First-principles data

Sr3SeS2 (P-3m1) by r2SCAN+rVV10 and r2SCAN => phonon frequency ω of the mode with the highest Raman intensity 143 cm^-1, strongest Raman peak area as % of total spectral area 68, scattering efficiency of the most intense Raman band 9.1 ×10⁻⁹ per cm per sr, combined scattering efficiency of all Raman-active modes 13 ×10⁻⁹ per cm per sr, average electronic dielectric constant 4.45
Ca4BiAsO (I4mm) by r2SCAN => phonon frequency ω of the mode with the highest Raman intensity 140 cm^-1, strongest Raman peak area as % of total spectral area 23, scattering efficiency of the most intense Raman band 160 ×10⁻⁹ per cm per sr, combined scattering efficiency of all Raman-active modes 670 ×10⁻⁹ per cm per sr, average electronic dielectric constant 7.69
post-perovskite MgGeO3 (Cmcm) by r2SCAN => phonon frequency ω of the mode with the highest Raman intensity 668 cm^-1, strongest Raman peak area as % of total spectral area 77, scattering efficiency of the most intense Raman band 150 ×10⁻⁹ per cm per sr, combined scattering efficiency of all Raman-active modes 200 ×10⁻⁹ per cm per sr, average electronic dielectric constant 3.65
tetragonal Ag2 Mg1 S4 Sn1 (P-42m, No. 111) by r2SCAN => phonon frequency ω of the mode with the highest Raman intensity 325 cm^-1, strongest Raman peak area as % of total spectral area 48, scattering efficiency of the most intense Raman band 7700 ×10⁻⁹ per cm per sr, combined scattering efficiency of all Raman-active modes 16000 ×10⁻⁹ per cm per sr, average electronic dielectric constant 5.96
tetragonal Al2 Mg1 Se4 (I-4, No. 82) by r2SCAN+rVV10 and r2SCAN => phonon frequency ω of the mode with the highest Raman intensity 132 cm^-1, strongest Raman peak area as % of total spectral area 67, scattering efficiency of the most intense Raman band 960 ×10⁻⁹ per cm per sr, combined scattering efficiency of all Raman-active modes 1400 ×10⁻⁹ per cm per sr, average electronic dielectric constant 4.99